tetragonal bismuth oxytelluride (Bi2O2Te) in I4/mmm, #139; DFT (PBE); cell volume (10 atoms) 208.4 Å³
monoclinic BaAs2Sb in C2/m, #12; DFT (r2SCAN); volume of the unit cell (16 atoms) 496.9 Å³; volume per atom 31.06 Å³
hexagonal ZrSSe in P63mc, #186; PBE+D3(BJ); volume of the conventional unit cell (Z = 2) 136.8 Å³
ScGaO in P21/c; DFT (r2SCAN); unit cell volume (60 atoms) 854.4 Å³
cuprite copper(I) oxide; MACE-MPA-0 (machine-learned potential); conventional cell volume (6 atoms) 79.05 Å³
rhombohedral InGa5Sb6 in R3, #146; PET-MAD-S 1.6 (machine-learned potential); volume of the conventional unit cell (hexagonal axes) 1076 Å³; number of formula units Z 3; volume per atom 29.89 Å³
monoclinic Rb2AcYTe4 in P2/m, #10; DFT (r2SCAN); unit-cell volume (8 atoms) 327.1 Å³
tetragonal EuCo9Si2 in I41/amd, #141; DFT (r2SCAN); conventional cell volume 593.8 Å³; number of formula units Z 4